Task: estimate the r2SCAN result for Sc$_{12}$C$_{5}$N (C2/m).
Answer: energy above hull 14 meV/atom, cohesive energy 5.78 eV/atom, states at Fermi level 0.41 per eV per atom, unenhanced Sommerfeld coefficient 17.5 mJ/(mol K²) and density 3.23 g/cm³